Computed values

CuGe2P3 [Imm2] was studied in AM05, where its volume per atom equals 19.4 Å³ per atom.

Ba3Pt3Ga8 [Immm] was studied in r2SCAN, where its volume per atom equals 22.7 Å³ per atom.

Ta6W5Mo [Immm] was studied in PBEsol, where its volume per atom equals 16.5 Å³ per atom.

Mg4Ag11Be [Amm2] was studied in r2SCAN, where its volume per atom equals 17.0 Å³ per atom.